We ran HSE06+D3 on PdSiO3 (Pmma) and found that its formation energy per atom is -1.81 eV/atom.
We ran AM05 on MgCdSe2 (magnesium cadmium selenide) (No. 122) and found that its formation energy per atom is -0.88 eV/atom.